compound & space group & functional & unit cell volume [Å³] & number of formula units Z \\
\hline
rock-salt BaTe & Fm-3m & DFT-LDA & 322.4 & 4 \\